DFT results

Crystal	Space group	Functional	Shear modulus μ [GPa]	Elastic modulus (E) [GPa]	Poisson's ratio	Density ρ [g/cc]	Bulk modulus of elasticity [GPa]	Ranganathan–Ostoja-Starzewski anisotropy index
La₃CuAu₃	Imm2, orthorhombic	r2SCAN	13.4	37.7	0.41	9.84	68.1	1.0